{"compound": "monoclinic Ga₂O₃", "system": "substitutional Ge on the Ga site", "method": "a hydrogen-like model (on r2SCAN's band mass)", "remark": "a hydrogen-like estimate", "donor level below the CBM (HSE06) [eV]": 0.03, "HSE06 trap depth of the deepest defect level, relative to the nearest band edge [eV]": 0.03}